Computed values

At the DFT (r2SCAN) level, monoclinic Cd₂HgTe₃ (cadmium mercury telluride) (space group Pm) shows a unit cell volume (12 atoms) of 424.3 Å³.